DFT results

1T-niobium(IV) selenide by r2SCAN+rVV10 -> ω_p,a 4.76 eV, b-axis plasma energy ħω_p 4.76 eV, c-axis plasma frequency 2.41 eV, largest principal value of the plasma frequency tensor 4.76 eV